First-principles data

Crystal; Space group; System; Theory; Remark; Result
Ta3Mn8Cd; P3m1; -; PBEsol; -; "density ρ 11.94 g/cm³; average nearest-neighbor distance 2.465 Å; unit cell dimension a 4.737 Å; unit-cell parameter c 7.834 Å; mean Cd-site bond distance (CN = 16) 2.819 Å"
Zn₆Au₂Cu₃; Imm2, no. 44; -; r2SCAN; -; "mean atoms-in-molecules (AIM) basin volume for Cu 12.9 Å³; mean atoms-in-molecules (AIM) basin volume for Au 20.4 Å³; mean atoms-in-molecules (AIM) basin volume for Zn 12.9 Å³"
MgCaSrAsSb; Cmc2₁, no. 36; -; GLLB-SC; -; conduction-band effective mass 0.34 m_e
Nd₂NI₃; C2/m, no. 12; -; r2SCAN+rVV10 shifted to the HSE06 gap; -; "refractive index along the b axis at 589 nm 2.41; n(589 nm) at 25° from c 2.42; index of refraction at 589 nm along a principal axis tilted 57° from a 2.51"
Cr2OsO6; P42/mnm; -; r2SCAN+U; -; calculated Eg 0.2 eV
lithiowodginite (Ta₃LiO₈); -; Ta_{Li} center; DD-RSH-CAM; -; 300 K emission peak width (FWHM) for capture of a VBM hole by the +3 charge state 0.73 eV
PoGa2Se4; I4/m; -; r2SCAN; without LO-TO splitting; highest optical phonon frequency at Γ 286 1/cm
LiNa₃P₂O₇; C222₁, no. 20; -; r2SCAN with spin–orbit coupling; -; "valence-band spin-splitting energy 0.00 meV; SOC-induced conduction-band spin splitting 0.00 meV"